DFT results

## Mg₆SiO₈ in Fm3̄m, no. 225
r²SCAN shifted to the HSE06 gap results
lowest photon energy with direct absorption coefficient α_dir ≥ 10 μm⁻¹: 7.32 eV
α at 589 nm (direct transitions only): 0.00 per μm
ideal solar conversion efficiency of a 0.5 micron thick PV cell without phonon-assisted absorption: 0.0 %

## cubic double perovskite Sr₂GaSbO₆
r²SCAN shifted to the HSE06 gap results
lowest photon energy with direct absorption coefficient α_dir ≥ 10 μm⁻¹: 5.53 eV
α at 589 nm (direct transitions only): 0.00 per μm
ideal solar conversion efficiency of a 0.5 micron thick PV cell without phonon-assisted absorption: 0.2 %

## ordered Cd₀.₂₅Zn₀.₇₅S in P4̄3m, no. 215
r²SCAN shifted to the HSE06 gap results
lowest photon energy with direct absorption coefficient α_dir ≥ 10 μm⁻¹: 4.14 eV
α at 589 nm (direct transitions only): 0.00 per μm
ideal solar conversion efficiency of a 0.5 micron thick PV cell without phonon-assisted absorption: 4.9 %

## Pr₂PuN₄ in Pbam, no. 55
r²SCAN shifted to the HSE06 gap results
remark: 4f levels left out
lowest photon energy with direct absorption coefficient α_dir ≥ 10 μm⁻¹: 1.91 eV
ideal solar conversion efficiency of a 0.5 micron thick PV cell without phonon-assisted absorption: 24.1 %

## MgTiF₆ in Fm3̄m, no. 225
r²SCAN shifted to the HSE06 gap results
lowest photon energy with direct absorption coefficient α_dir ≥ 10 μm⁻¹: 7.34 eV
α at 589 nm (direct transitions only): 0.00 per μm
ideal solar conversion efficiency of a 0.5 micron thick PV cell without phonon-assisted absorption: 0.0 %

## C₁₂H₂₀N₆O₈S₂Zn in C2/m, no. 12
r²SCAN+rVV10 shifted to the HSE06 gap results
lowest photon energy with direct absorption coefficient α_dir ≥ 10 μm⁻¹: 3.43 eV
α at 589 nm (direct transitions only): 0.00 per μm
ideal solar conversion efficiency of a 0.5 micron thick PV cell without phonon-assisted absorption: 3.9 %

## Cs₂Hg₂F₇ in P1̄, no. 2
r²SCAN shifted to the HSE06 gap results
lowest photon energy with direct absorption coefficient α_dir ≥ 10 μm⁻¹: 0.83 eV
ideal solar conversion efficiency of a 0.5 micron thick PV cell without phonon-assisted absorption: 21.5 %

## cubic RbClO₄
r²SCAN shifted to the HSE06 gap results
lowest photon energy with direct absorption coefficient α_dir ≥ 10 μm⁻¹: 9.08 eV
α at 589 nm (direct transitions only): 0.00 per μm
ideal solar conversion efficiency of a 0.5 micron thick PV cell without phonon-assisted absorption: 0.0 %

## B1 CsI
r²SCAN+rVV10 shifted to the HSE06 gap results
lowest photon energy with direct absorption coefficient α_dir ≥ 10 μm⁻¹: 5.38 eV
α at 589 nm (direct transitions only): 0.00 per μm
ideal solar conversion efficiency of a 0.5 micron thick PV cell without phonon-assisted absorption: 0.0 %

## CaCu3Ga2Sb2O12 in Pn-3
r²SCAN shifted to the HSE06 gap results
lowest photon energy with direct absorption coefficient α_dir ≥ 10 μm⁻¹: 4.37 eV
α at 589 nm (direct transitions only): 0.00 per μm
ideal solar conversion efficiency of a 0.5 micron thick PV cell without phonon-assisted absorption: 0.5 %

## Ba3VO6 in Cmc21
r²SCAN shifted to the HSE06 gap results
lowest photon energy with direct absorption coefficient α_dir ≥ 10 μm⁻¹: 1.25 eV
ideal solar conversion efficiency of a 0.5 micron thick PV cell without phonon-assisted absorption: 28.3 %

## spinel MnCr₂O₄
r²SCAN+U shifted to the HSE06 gap results
lowest photon energy with direct absorption coefficient α_dir ≥ 10 μm⁻¹: 4.57 eV
α at 589 nm (direct transitions only): 0.00 per μm
ideal solar conversion efficiency of a 0.5 micron thick PV cell without phonon-assisted absorption: 0.0 %

## LiRa₂ReO₆ in Fm3̄m, no. 225
r²SCAN shifted to the HSE06 gap results
lowest photon energy with direct absorption coefficient α_dir ≥ 10 μm⁻¹: 3.85 eV
α at 589 nm (direct transitions only): 0.00 per μm
ideal solar conversion efficiency of a 0.5 micron thick PV cell without phonon-assisted absorption: 0.9 %

## Be4B6O12Se in I-43m
r²SCAN shifted to the HSE06 gap results
lowest photon energy with direct absorption coefficient α_dir ≥ 10 μm⁻¹: 8.68 eV
α at 589 nm (direct transitions only): 0.00 per μm
ideal solar conversion efficiency of a 0.5 micron thick PV cell without phonon-assisted absorption: 0.0 %

## CaGeF6 in Fm-3m
r²SCAN shifted to the HSE06 gap results
lowest photon energy with direct absorption coefficient α_dir ≥ 10 μm⁻¹: 9.84 eV
α at 589 nm (direct transitions only): 0.00 per μm
ideal solar conversion efficiency of a 0.5 micron thick PV cell without phonon-assisted absorption: 0.0 %

## neodymium gallium garnet (Nd₃Ga₅O₁₂)
r²SCAN shifted to the HSE06 gap results
lowest photon energy with direct absorption coefficient α_dir ≥ 10 μm⁻¹: 6.18 eV
α at 589 nm (direct transitions only): 0.00 per μm
ideal solar conversion efficiency of a 0.5 micron thick PV cell without phonon-assisted absorption: 0.0 %

## Cs₂BaPbF₆ in Fm3̄m, no. 225
r²SCAN shifted to the HSE06 gap + spin-orbit coupling results
lowest photon energy with direct absorption coefficient α_dir ≥ 10 μm⁻¹: 5.55 eV
α at 589 nm (direct transitions only): 0.00 per μm
ideal solar conversion efficiency of a 0.5 micron thick PV cell without phonon-assisted absorption: 0.0 %

## Fr₂NaYbCl₆ in Fm3̄m, no. 225
r²SCAN+rVV10 shifted to the HSE06 gap results
lowest photon energy with direct absorption coefficient α_dir ≥ 10 μm⁻¹: 4.94 eV
α at 589 nm (direct transitions only): 0.00 per μm
ideal solar conversion efficiency of a 0.5 micron thick PV cell without phonon-assisted absorption: 0.5 %

## Sr₃NiIrO₆ in R3̄c, no. 167
r²SCAN+U shifted to the HSE06 gap results
lowest photon energy with direct absorption coefficient α_dir ≥ 10 μm⁻¹: 1.64 eV
ideal solar conversion efficiency of a 0.5 micron thick PV cell without phonon-assisted absorption: 21.2 %

## HfTeS4 in C2/m
r²SCAN+rVV10 shifted to the HSE06 gap results
lowest photon energy with direct absorption coefficient α_dir ≥ 10 μm⁻¹: 2.04 eV
ideal solar conversion efficiency of a 0.5 micron thick PV cell without phonon-assisted absorption: 25.7 %

## Cs2LiCo(CN)6 in Fm-3m
r²SCAN shifted to the HSE06 gap results
lowest photon energy with direct absorption coefficient α_dir ≥ 10 μm⁻¹: 7.57 eV
α at 589 nm (direct transitions only): 0.00 per μm
ideal solar conversion efficiency of a 0.5 micron thick PV cell without phonon-assisted absorption: 0.0 %

## FrCl in Pm3̄m, no. 221
r²SCAN+rVV10 shifted to the HSE06 gap results
lowest photon energy with direct absorption coefficient α_dir ≥ 10 μm⁻¹: 6.84 eV
α at 589 nm (direct transitions only): 0.00 per μm
ideal solar conversion efficiency of a 0.5 micron thick PV cell without phonon-assisted absorption: 0.0 %

## Na3Li3V2F12 in R-3c
r²SCAN+U shifted to the HSE06 gap results
lowest photon energy with direct absorption coefficient α_dir ≥ 10 μm⁻¹: 7.49 eV
α at 589 nm (direct transitions only): 0.00 per μm
ideal solar conversion efficiency of a 0.5 micron thick PV cell without phonon-assisted absorption: 0.1 %